Calculations on LiNbO3-type PbZnO₃ with r2SCAN meta-GGA yield a vibrational entropy (50 K) of 9.5 J/(mol K), a vibrational entropy (100 K) of 32.5 J/(mol K), a vibrational entropy (200 K) of 78.5 J/(mol K), a vibrational entropy (298 K) of 116.5 J/(mol K), a vibrational entropy (600 K) of 194.5 J/(mol K) and a vibrational entropy (1000 K) of 256.0 J/(mol K).

With PET-OMAD-S (machine-learned potential), we obtain for ilmenite-type MgSnO3 (R-3) a mean linear thermal expansion coefficient at 300 K of 7.778 10⁻⁶/K, a mean Grüneisen parameter at 300 K of 1.223, a heat capacity at constant pressure at 300 K of 95.85 J/(mol K) and an entropy at 298.15 K of 84.65 J/(mol K).

Calculations on Hf₂Ni₃Al₅ (Cmc2₁) with PBEsol+DMFT at 600 K with a fixed double counting yield a magnetic ions' share of the states at the poorer edge of the gap by DMFT, taken as 0 if there is no gap or a wide band sets it of 0.00 % and an electronic heat capacity coefficient by DMFT of 9.1 mJ/(mol K²).

With PBEsol+DMFT, we obtain for L12 titanium trialuminide (TiAl3) (Pm3̄m) an electronic heat capacity coefficient γ of 5.908 mJ/(mol K²).

With r2SCAN meta-GGA, we obtain for TiMo₂Ga₂ (P4/mbm) an energy above hull of 75 meV/atom, a cohesive energy of 4.60 eV/atom, a states at Fermi level of 0.37 per eV per atom, an unenhanced Sommerfeld coefficient of 4.30 mJ/(mol K²) and a density of 8.22 g/cm³.

With r2SCAN meta-GGA, we obtain for Rh₂NiSb (I4/mmm) an energy above hull of 23 meV/atom, a cohesive energy of 4.78 eV/atom, a states at Fermi level of 0.69 per eV per atom, an unenhanced Sommerfeld coefficient of 6.48 mJ/(mol K²), a density of 11.12 g/cm³ and a formation energy with spin-orbit coupling of -0.252 eV/atom.

Calculations on Cu₂CrTe₄ (I4̄2m) with r2SCAN+rVV10 yield an isochoric heat capacity (50 K) of 79.1 J/(mol K), an isochoric heat capacity (100 K) of 127.4 J/(mol K), an isochoric heat capacity (200 K) of 158.9 J/(mol K), an isochoric heat capacity (298 K) of 167.3 J/(mol K), an isochoric heat capacity (600 K) of 172.9 J/(mol K) and an isochoric heat capacity (1000 K) of 173.6 J/(mol K).

With r2SCAN meta-GGA, we obtain for VAgAl₂ (P4/mmm) a cohesive energy of 3.84 eV/atom, a states at Fermi level of 0.29 per eV per atom, an unenhanced Sommerfeld coefficient of 2.76 mJ/(mol K²) and a density of 5.81 g/cm³.

Calculations on Mn₂Fe₃Al₄ (P3̄m1) (under an applied pressure of 4 GPa) with PBEsol+DMFT yield an electronic heat capacity coefficient γ of 88.812 mJ/(mol K²).

Calculations on CdInPS (R3m) with r2SCAN meta-GGA yield a lowest optical phonon at the zone centre (negative if imaginary) of 48.01 cm⁻¹, a mean linear thermal expansion coefficient at 300 K of 5.217 10⁻⁶/K, a mean Grüneisen parameter at 300 K of 0.684, a heat capacity at constant pressure at 300 K of 91.76 J/(mol K) and an entropy at 298.15 K of 134.72 J/(mol K).

Calculations on TiCoGe₂ (Pbam) with r2SCAN meta-GGA yield an energy above hull of 32 meV/atom, a cohesive energy of 4.69 eV/atom, a states at Fermi level of 0.56 per eV per atom, an unenhanced Sommerfeld coefficient of 5.32 mJ/(mol K²) and a density of 7.55 g/cm³.

With PBEsol+DMFT, we obtain for In₃Y₄Fe₂ (P2/m) an electronic heat capacity coefficient γ of 56.340 mJ/(mol K²).

Calculations on Ba₄Rh₃O₁₀ (P2₁/c) with r2SCAN meta-GGA yield an energy above hull of 0.0 meV/atom, a cohesive energy of 5.11 eV/atom, a states at Fermi level of 0.26 per eV per atom, an unenhanced Sommerfeld coefficient of 10.2 mJ/(mol K²) and a density of 6.65 g/cm³.

With PBEsol+DMFT, we obtain for Ti2W3 (R-3m) an electronic heat capacity coefficient γ of 14.415 mJ/(mol K²).

With r2SCAN meta-GGA, we obtain for ZrNb₅C₄ (C2/m) an energy above hull of 86 meV/atom, a cohesive energy of 7.46 eV/atom, a states at Fermi level of 0.40 per eV per atom, an unenhanced Sommerfeld coefficient of 9.4 mJ/(mol K²) and a density of 7.43 g/cm³.

With r2SCAN meta-GGA, we obtain for Sc₄Co₃Ag (P4/mmm) an energy above hull of 1 meV/atom, a cohesive energy of 4.46 eV/atom, a states at Fermi level of 0.39 per eV per atom, an unenhanced Sommerfeld coefficient of 7.36 mJ/(mol K²) and a density of 5.78 g/cm³.

With r2SCAN meta-GGA, we obtain for ZrTi2InC (P4/mmm) an energy above hull of 27 meV/atom, a cohesive energy of 5.65 eV/atom, a states at Fermi level of 0.45 per eV per atom, an unenhanced Sommerfeld coefficient of 5.25 mJ/(mol K²) and a density of 6.29 g/cm³.

Calculations on CsLuSe₂ (R3̄m) with r2SCAN+rVV10 yield a vibrational entropy (50 K) of 30.4 J/(mol K), a vibrational entropy (100 K) of 76.0 J/(mol K), a vibrational entropy (200 K) of 137.2 J/(mol K), a vibrational entropy (298 K) of 175.6 J/(mol K), a vibrational entropy (600 K) of 244.4 J/(mol K) and a vibrational entropy (1000 K) of 295.2 J/(mol K).

With r2SCAN+rVV10, we obtain for V₄SiTe₄ (Pbam) an isochoric heat capacity (50 K) of 61.2 J/(mol K), an isochoric heat capacity (100 K) of 126.0 J/(mol K), an isochoric heat capacity (200 K) of 183.6 J/(mol K), an isochoric heat capacity (298 K) of 203.4 J/(mol K), an isochoric heat capacity (600 K) of 218.7 J/(mol K) and an isochoric heat capacity (1000 K) of 222.3 J/(mol K).

Calculations on CuGaGeS4 (I-4) with r2SCAN meta-GGA yield a vibrational entropy (50 K) of 18.9 J/(mol K), a vibrational entropy (100 K) of 61.6 J/(mol K), a vibrational entropy (200 K) of 140.0 J/(mol K), a vibrational entropy (298 K) of 198.8 J/(mol K), a vibrational entropy (600 K) of 312.9 J/(mol K) and a vibrational entropy (1000 K) of 400.4 J/(mol K).

Calculations on Sc₈IrIn₃ (P6₃mc) with r2SCAN meta-GGA yield an energy above hull of 0.0 meV/atom, a cohesive energy of 4.47 eV/atom, a states at Fermi level of 0.21 per eV per atom, an unenhanced Sommerfeld coefficient of 5.9 mJ/(mol K²), a density of 5.52 g/cm³ and a formation energy with spin-orbit coupling of -0.595 eV/atom.

Calculations on Sr3Pd2Ag3 (Cmcm) with r2SCAN meta-GGA yield an energy above hull of 48 meV/atom, a cohesive energy of 3.18 eV/atom, a states at Fermi level of 0.35 per eV per atom, an unenhanced Sommerfeld coefficient of 6.56 mJ/(mol K²) and a density of 6.43 g/cm³.

With r2SCAN+rVV10, we obtain for K3P11 (Pbcn) a vibrational entropy (50 K) of 59 J/(mol K), a vibrational entropy (100 K) of 144 J/(mol K), a vibrational entropy (200 K) of 293 J/(mol K), a vibrational entropy (298 K) of 406 J/(mol K), a vibrational entropy (600 K) of 631 J/(mol K) and a vibrational entropy (1000 K) of 806 J/(mol K).

With r2SCAN meta-GGA, we obtain for Fe₁₁Co₅ (P4/mmm) an energy above hull of 4 meV/atom, a cohesive energy of 4.84 eV/atom, a states at Fermi level of 0.39 per eV per atom, an unenhanced Sommerfeld coefficient of 14.9 mJ/(mol K²) and a density of 8.25 g/cm³.

Calculations on SrZn5 (P6/mmm) with r2SCAN meta-GGA yield a vibrational entropy (50 K) of 30.6 J/(mol K), a vibrational entropy (100 K) of 94.2 J/(mol K), a vibrational entropy (200 K) of 183.6 J/(mol K), a vibrational entropy (298 K) of 240.6 J/(mol K), a vibrational entropy (600 K) of 343.8 J/(mol K) and a vibrational entropy (1000 K) of 419.4 J/(mol K).

With r2SCAN meta-GGA, we obtain for Ta₆Ni₁₆Si₇ (Fm3̄m) a vibrational entropy (50 K) of 44 J/(mol K), a vibrational entropy (100 K) of 194 J/(mol K), a vibrational entropy (200 K) of 516 J/(mol K), a vibrational entropy (298 K) of 757 J/(mol K), a vibrational entropy (600 K) of 1232 J/(mol K) and a vibrational entropy (1000 K) of 1595 J/(mol K).

With r2SCAN meta-GGA, we obtain for Ti₆FeZn₂ (P6̄2m) an energy above hull of 83 meV/atom, a cohesive energy of 4.06 eV/atom, a states at Fermi level of 1.19 per eV per atom, an unenhanced Sommerfeld coefficient of 25.38 mJ/(mol K²) and a density of 5.52 g/cm³.

Calculations on SrCaRh₂N₂ (P4̄m2) with r2SCAN meta-GGA yield an energy above hull of 0.0 meV/atom, a cohesive energy of 4.75 eV/atom, a states at Fermi level of 0.39 per eV per atom, an unenhanced Sommerfeld coefficient of 5.46 mJ/(mol K²) and a density of 5.80 g/cm³.

With r2SCAN+rVV10, harmonic, at constant volume, we obtain for Ag₂BeSnSe₄ (I4̄) a harmonic heat capacity at 298 K by r2SCAN of 184.8 J/(mol K).

With DFT (PBEsol), we obtain for Li₄BaSr₃P₄ (C2/m) a heat capacity at constant pressure at 300 K of 272.9 J/(mol K) and an entropy at 298.15 K of 362.4 J/(mol K).

With PBEsol+DMFT, we obtain for Co2Pt2Ni (Imm2) an electronic heat capacity coefficient γ of 84.00 mJ/(mol K²).

Calculations on ZrNbN (P4/nmm) with PBEsol+DMFT yield an electronic heat capacity coefficient γ of 3.963 mJ/(mol K²).